DFT results

| crystal | symmetry | functional | average Ag Bader charge [e] | average Al Bader charge [e] | average F Bader charge [e] |
|---|---|---|---|---|---|
| silver hexafluoroaluminate | P2₁/c | r2SCAN meta-GGA | 0.80 | 2.63 | -0.84 |